Simulation summary

compound  space group  case  theory  remark  result
SrSc2S4  Pnma  -  DFT (r2SCAN)  -  highest mode slope 4.5 cm-1/GPa; highest mode Gruneisen parameter 0.91; least Gruneisen parameter of modes from 50 cm-1 0.2; bulk modulus 75 GPa
InMg8Pd2  C2/m  -  DFT (r2SCAN)  -  width of hyperbolic range 0.00 eV; mean interband ε2 from 800 to 2500 nm 64
BaCu2S4Sn  P3121  (10-11) surface plane, terminated by a half layer of Ba over S, from the bulk band edges  hybrid DFT (HSE06)  -  surface ionization energy 4.3 eV
PtRh  R-3m  -  DFT (r2SCAN)  -  states at Fermi level with spin-orbit coupling 1.54 per eV per atom; cohesive energy with spin-orbit coupling 5.21 eV/atom
VNi5In  P4/mmm  -  DFT (r2SCAN)  -  states at the Fermi level 0.34 per eV per atom
Ca2HgP2  I4/mmm  -  PET-OMat-S (machine-learned potential)  -  lowest optical phonon at the zone centre (negative if imaginary) 55.48 cm⁻¹
AgBi2InS5  Cmc21  In_Bi defect, site at 0 0.35 0.28, multiplicity 4, Wyckoff letter a  r2SCAN with HSE06 band edges  further charges may be stable  zero phonon line (hole capture at charge -1) 1.04 eV; relaxation energy (hole capture at charge -1) 0.49 eV; mean phonon energy (hole capture at charge -1) 19 meV; lower bound on the Huang Rhys factor (hole capture at charge -1) 26.1; classical barrier to nonradiative capture (hole capture at charge -1) 0.16 eV; emission peak if radiative (hole capture at charge -1) 0.55 eV
ScNiZn4  P-6m2  on the lattice of YNiZn4  DFT (LDA)  -  computed band gap 0.0 eV